At the SevenNet-l3i5+D3(BJ) (machine-learned potential) level, Br₅ClLiRbSn (space group #1) shows a conventional cell volume of 297.2 Å³ and a number of formula units Z of 1.
At the r2SCAN+U level, AgNiO₄Pt (space group #74) shows a volume of the unit cell of 333.5 Å³ and a number of atoms in the cell of 28.